Computed values

Crystal	Space group	Case	Method	Remark	Result
monoclinic Ta3LiO8	C2/c	W on the Ta site, 4e site (0, 0.67, 0.25)	hybrid DFT (HSE06)	-	zero-phonon line energy E_ZPL for capture of a hole by the defect with charge 0 3.60 eV; Franck–Condon relaxation energy on hole trapping by the 0 charge state 0.88 eV; mean phonon energy of the q → q + 1 hole-capture transition with q = 0 99 meV; lower limit of the Huang-Rhys parameter for hole capture at q = 0 8.9; classical hole capture barrier (q = 0) 2.09 eV; PL peak position for radiative hole capture by the 0 charge state 2.72 eV
orthorhombic AlTlSiO4	Pnma	Pb on the Tl site	r²SCAN with HSE06 band edges	further charges may be stable	zero-phonon line energy E_ZPL for capture of a hole by the defect with charge 0 3.66 eV; Franck–Condon relaxation energy on hole trapping by the 0 charge state 1.28 eV; mean phonon energy of the q → q + 1 hole-capture transition with q = 0 37 meV; classical hole capture barrier (q = 0) 1.10 eV; PL peak position for radiative hole capture by the 0 charge state 2.38 eV; spectral width of the emission at T = 300 K (h⁺ capture, initial q = 0) 0.65 eV
tetragonal InAgS2	-	In vacancy	r²SCAN with HSE06 band edges	further charges may be stable	zero-phonon line energy E_ZPL for capture of a hole by the defect with charge -1 0.75 eV; Franck–Condon relaxation energy on hole trapping by the -1 charge state 0.14 eV; PL peak position for radiative hole capture by the -1 charge state 0.60 eV; spectral width of the emission at T = 300 K (h⁺ capture, initial q = -1) 0.20 eV
rhombohedral Al10ZnO16	R3m	Li on the Zn site	r²SCAN with HSE06 band edges	further charges may be stable	ZPL (e⁻ capture at q = 0) 4.98 eV; relaxation energy for electron capture in charge state 0 1.31 eV; ⟨ħω⟩ (e⁻ capture, initial q = 0) 78 meV; Huang–Rhys factor (lower bound) for electron capture in the 0 charge state 16.8; classical ΔE_b for nonradiative electron capture at charge 0 2.58 eV; emission peak energy for radiative electron capture in charge state 0 3.67 eV
BaCuSF	P4/nmm	S vacancy	r²SCAN with HSE06 band edges	further charges may be stable	ZPL (e⁻ capture at q = +2) 1.67 eV; relaxation energy for electron capture in charge state +2 0.56 eV; ⟨ħω⟩ (e⁻ capture, initial q = +2) 20 meV; Huang–Rhys factor (lower bound) for electron capture in the +2 charge state 27.9; classical ΔE_b for nonradiative electron capture at charge +2 0.56 eV; emission peak energy for radiative electron capture in charge state +2 1.12 eV
α-GaAgO2	-	Ga vacancy	r²SCAN with HSE06 band edges	-	ZPL (e⁻ capture at q = -2) 0.98 eV
trigonal TiScSbO6	P-31c	W on the Sb site	r²SCAN with HSE06 band edges	-	zero-phonon line energy E_ZPL for capture of a hole by the defect with charge 0 3.53 eV; Franck–Condon relaxation energy on hole trapping by the 0 charge state 1.05 eV; mean phonon energy of the q → q + 1 hole-capture transition with q = 0 73 meV; lower limit of the Huang-Rhys parameter for hole capture at q = 0 14.4; PL peak position for radiative hole capture by the 0 charge state 2.49 eV
trigonal NbLiO3	-	Co on the Li site	r²SCAN with HSE06 band edges	further charges may be stable	ZPL (e⁻ capture at q = +3) 3.55 eV; relaxation energy for electron capture in charge state +3 0.73 eV; ⟨ħω⟩ (e⁻ capture, initial q = +3) 75 meV; Huang–Rhys factor (lower bound) for electron capture in the +3 charge state 9.6; classical ΔE_b for nonradiative electron capture at charge +3 2.76 eV; emission peak energy for radiative electron capture in charge state +3 2.83 eV
Mg2B2O5	P-1	C on O's site, site 2i at 0.06 0.86 0.3	r²SCAN with HSE06 band edges	further charges may be stable	ZPL (e⁻ capture at q = 0) 4.04 eV; relaxation energy for electron capture in charge state 0 1.53 eV; ⟨ħω⟩ (e⁻ capture, initial q = 0) 90 meV; classical ΔE_b for nonradiative electron capture at charge 0 1.03 eV; emission peak energy for radiative electron capture in charge state 0 2.51 eV; PL FWHM (300 K, electron capture, initial charge 0) 0.90 eV
triclinic ZrHf3O8	P1	interstitial Hf	r²SCAN with HSE06 band edges	further charges may be stable	zero-phonon line energy E_ZPL for capture of a hole by the defect with charge +3 4.02 eV; Franck–Condon relaxation energy on hole trapping by the +3 charge state 1.15 eV; mean phonon energy of the q → q + 1 hole-capture transition with q = +3 65 meV; lower limit of the Huang-Rhys parameter for hole capture at q = +3 17.7; classical hole capture barrier (q = +3) 1.80 eV; PL peak position for radiative hole capture by the +3 charge state 2.88 eV
triclinic TaZnO3F	P-1	Ta antisite on the Zn site	r²SCAN with HSE06 band edges	further charges may be stable	zero-phonon line energy E_ZPL for capture of a hole by the defect with charge +1 4.19 eV; Franck–Condon relaxation energy on hole trapping by the +1 charge state 1.78 eV; mean phonon energy of the q → q + 1 hole-capture transition with q = +1 46 meV; PL peak position for radiative hole capture by the +1 charge state 2.42 eV; spectral width of the emission at T = 300 K (h⁺ capture, initial q = +1) 0.80 eV
rutile TiO2	P42/mnm	P in an interstitial position	r²SCAN with HSE06 band edges	further charges may be stable	zero-phonon line energy E_ZPL for capture of a hole by the defect with charge +4 3.16 eV; Franck–Condon relaxation energy on hole trapping by the +4 charge state 0.73 eV; mean phonon energy of the q → q + 1 hole-capture transition with q = +4 86 meV; lower limit of the Huang-Rhys parameter for hole capture at q = +4 8.4; classical hole capture barrier (q = +4) 2.05 eV; PL peak position for radiative hole capture by the +4 charge state 2.44 eV
orthorhombic Co2CaO4	Pnma	Cl on the O site, multiplicity 4, Wyckoff letter c, fractional position 0.3, 0.25, 0.85	r²SCAN with HSE06 band edges	further charges may be stable	zero-phonon line energy E_ZPL for capture of a hole by the defect with charge 0 2.42 eV; Franck–Condon relaxation energy on hole trapping by the 0 charge state 0.29 eV; mean phonon energy of the q → q + 1 hole-capture transition with q = 0 56 meV; PL peak position for radiative hole capture by the 0 charge state 2.14 eV
orthorhombic Zn3CdO4	Pmn21	Cd vacancy	r²SCAN with HSE06 band edges	-	ZPL (e⁻ capture at q = -1) 0.77 eV; relaxation energy for electron capture in charge state -1 0.45 eV; ⟨ħω⟩ (e⁻ capture, initial q = -1) 49 meV; Huang–Rhys factor (lower bound) for electron capture in the -1 charge state 9.3; classical ΔE_b for nonradiative electron capture at charge -1 0.06 eV
monoclinic Y3ONS2	C2/m	C on the N site	r²SCAN with HSE06 band edges	-	zero-phonon line energy E_ZPL for capture of a hole by the defect with charge -1 1.86 eV; Franck–Condon relaxation energy on hole trapping by the -1 charge state 0.56 eV; mean phonon energy of the q → q + 1 hole-capture transition with q = -1 43 meV; lower limit of the Huang-Rhys parameter for hole capture at q = -1 13.2; classical hole capture barrier (q = -1) 0.75 eV; PL peak position for radiative hole capture by the -1 charge state 1.30 eV
alpha-quartz SiO2	P3221	interstitial Pt	hybrid DFT (HSE06)	-	ZPL (e⁻ capture at q = +1) 4.21 eV; relaxation energy for electron capture in charge state +1 1.46 eV; emission peak energy for radiative electron capture in charge state +1 2.75 eV; PL FWHM (300 K, electron capture, initial charge +1) 0.81 eV